Computed values

Calculations on Gd2O2(CO3) (space group Ama2) with r²SCAN yield a Gd 5d orbital occupancy per atom of 1.2, a centroid of the occupied Gd 5d PDOS (E_VBM = 0) of -2.36 eV, a Gd 4f orbital occupancy per atom of 7.1, a centroid of the occupied Gd 4f PDOS (E_VBM = 0) of -2.19 eV, a C 2p orbital occupancy per atom of 1.4 and a centroid of the occupied C 2p PDOS (E_VBM = 0) of -6.31 eV.

Calculations on Zn8Al (space group I4/mmm) with r²SCAN yield a Zn 3d orbital occupancy per atom of 10, an occupied Zn 3d band center relative to the Fermi level of -7.86 eV, an Al 3p orbital occupancy per atom of 3.1 and an occupied Al 3p band center relative to the Fermi level of -4.36 eV.

Calculations on LaYbS3 (space group Pnma) with r²SCAN yield a La 5d orbital occupancy per atom of 1.6, a La 4f orbital occupancy per atom of 0.2, a centroid of the occupied La 4f PDOS (E_VBM = 0) of -1.36 eV, an Yb 5d orbital occupancy per atom of 2.0, an Yb 4f orbital occupancy per atom of 13.2 and a centroid of the occupied Yb 4f PDOS (E_VBM = 0) of -1.70 eV.

With r2SCAN+rVV10, we obtain for AgTa4Se6S2 (space group C2/m) an Ag 4d orbital occupancy per atom of 9.8, an occupied Ag 4d band center relative to the Fermi level of -4.15 eV, a Ta 5d orbital occupancy per atom of 3.9, a Se 4p orbital occupancy per atom of 4.4, an occupied Se 4p band center relative to the Fermi level of -3.46 eV and a S 3p orbital occupancy per atom of 4.4.

Calculations on Cu5Au2Ga (space group I4/mmm) with r²SCAN yield a Ga 4p orbital occupancy per atom of 2.9 and an occupied Ga 4p band center relative to the Fermi level of -4.05 eV.

Calculations on Ra3NBr3 (space group C2/m) with r2SCAN+rVV10 yield a N 2p orbital occupancy per atom of 5.0, a centroid of the occupied N 2p PDOS (E_VBM = 0) of -0.26 eV, a Br 4p orbital occupancy per atom of 5.8 and a centroid of the occupied Br 4p PDOS (E_VBM = 0) of -3.86 eV.

With r²SCAN, we obtain for KScMo2O8 (space group P-3m1) a K 3p orbital occupancy per atom of 6.0, a centroid of the occupied K 3p PDOS (E_VBM = 0) of -10.73 eV, a Sc 3d orbital occupancy per atom of 1.1, a centroid of the occupied Sc 3d PDOS (E_VBM = 0) of -2.57 eV, a Mo 4d orbital occupancy per atom of 3.4 and a centroid of the occupied Mo 4d PDOS (E_VBM = 0) of -3.39 eV.

Calculations on AlHS (space group Pnnm) with r2SCAN+rVV10 yield an Al 3p orbital occupancy per atom of 1.6, a H 1s orbital occupancy per atom of 1.2, a centroid of the occupied H 1s PDOS (E_VBM = 0) of -1.85 eV, a S 3p orbital occupancy per atom of 4.7 and a centroid of the occupied S 3p PDOS (E_VBM = 0) of -2.36 eV.